According to PBEsol, AmBr₃ (P6₃/m, hexagonal) has a cell volume V (Z = 2) of 227.0 Å³. According to r2SCAN, beta-AgAlO₂ has a unit cell volume (Z = 4) of 203.7 Å³.